First-principles data

Task: estimate the r²SCAN+U+rVV10 result for Br<sub>9</sub>CuMn<sub>2</sub>Rb<sub>3</sub> in P-3m1.
Answer: magnetic moment per formula unit 9.0 μB